First-principles data

When Ta3OsRu2Fe3Zn3 [Imm2, no. 44] is calculated with DFT-HSE06 (remark: another spin order may be lower), the magnetic moment is 5.46 μB per formula unit.
When SbCl3F6 [P2_1/c, no. 14] is calculated with r2SCAN+D4, the net magnetic moment is 0.00 μB/formula unit.
We ran DFT-r2SCAN on Pr2Mn3Cu9Sb7 [P-6, no. 174] (remark: 4f moments left out; the magnetic order is undecided) and found that its magnetic moment is 4.77 μB per formula unit.
When PuSi2 [P6/mmm, no. 191] is calculated with PBEsol+SOC (remark: not the ground state), the total magnetic moment is 4.47 μB/formula unit.
When BaRhPO6 [P312, no. 149] is calculated with optPBE-vdW (remark: another spin order may be lower), the total spin moment is 2.00 μB/formula unit.
When MnBeSi [P4/nmm, no. 129] is calculated with DFT-r2SCAN, the total spin moment is 0.00 μB/formula unit.
When YH2Br [P2_1/m, no. 11] is calculated with r2SCAN+rVV10, the M_tot is 0.00 μB per formula unit.
When ZnAlN [P3m1, no. 156] is calculated with DFT-r2SCAN, the magnetic moment per formula unit is 0.00 μB.
We ran r2SCAN+SOC on Cu3Au-type PtNi3 and found that its net magnetic moment is 2.76 μB per formula unit.
When Zr3TiPt2N [Fd-3m, no. 227] is calculated with DFT-r2SCAN, the magnetic moment per formula unit is 0.00 μB.
We ran r2SCAN+rVV10 on MgPd3As [C2/m, no. 12] and found that its net magnetic moment is 0.00 μB/formula unit.
We ran DFT-r2SCAN on Sr2Bi2O7 [Imma, no. 74] and found that its M_tot is 0.00 μB per formula unit.
We ran DFT-r2SCAN on Mg2MoO5 [Cc, no. 9] and found that its magnetic moment is 0.00 μB per formula unit.
We ran r2SCAN+U+rVV10 on C2H7MnO8P [P2_1/c, no. 14] and found that its magnetic moment is 0.00 μB/formula unit.
When SrPbO2 [C2/c, no. 15] is calculated with DFT-r2SCAN, the net magnetic moment is 0.00 μB/formula unit.
When Ga3AlSe4 [P6_3mc, no. 186] is calculated with r2SCAN+rVV10, the total spin moment per formula unit is 0.00 μB.
When BiSnF5 [P4mm, no. 99] is calculated with r2SCAN+rVV10, the total spin moment is 0.00 μB per formula unit.
When FeCoSi [P-62m] is calculated with r2SCAN+SOC, the net magnetic moment is 3.05 μB/formula unit.
When WFeNi6 [P4/mmm, no. 123] is calculated with DFT-PBEsol (remark: another spin order may be lower), the net magnetic moment is 4.60 μB/formula unit.
When BaGa2As2 [P2_1/c, no. 14] is calculated with DFT-r2SCAN, the total spin moment is 0.00 μB per formula unit.
We ran DFT-r2SCAN on CaCr4S8 [R-3m, no. 166] and found that its magnetic moment is 10.0 μB/formula unit.
We ran DFT-PBEsol on Ti4FeIr2Cu [R-3m] and found that its magnetic moment per formula unit is 0.46 μB.
When BeB6 [Fm-3m, no. 225] is calculated with DFT-PBE, the total magnetic moment is 0.00 μB per formula unit.
When Zn16Ti7SiO32 [C2, no. 5] is calculated with r2SCANh, the magnetic moment is 0.00 μB per formula unit.
We ran DFT-r2SCAN on Th6Mn23-type Zr6Fe23 and found that its total magnetic moment is 50.45 μB per formula unit.
We ran DFT-r2SCAN on CuO [P4_2/mmc, no. 131] and found that its total magnetic moment per formula unit is 0.00 μB.
When La3TiO [Pm-3m, no. 221] is calculated with DFT-PBEsol, the total magnetic moment is 0.00 μB/formula unit.
When Ti3B4 [Immm, no. 71] is calculated with DFT-r2SCAN, the total spin moment is 0.00 μB per formula unit.
When Cs16AgCu15Se16 [C2/m] is calculated with HSEsol, the magnetic moment is 0.00 μB/formula unit.
When Cu2PtAl [I-4m2] is calculated with r2SCAN+rVV10, the net moment is 0.00 μB/formula unit.
We ran DFT-r2SCAN on InV3O9 [P-6c2, no. 188] and found that its magnetic moment is 0.00 μB/formula unit.
We ran r2SCAN+rVV10 on ScS [P63/mmc] and found that its magnetic moment per formula unit is 0.00 μB.